Calculated properties

Formula; Space group; Functional; Minimum direct band gap (QSGW) [eV]; lab value
zinc blende cadmium telluride; No. 216; QSGW; 2.04; band gap 1.5 eV (zinc blende)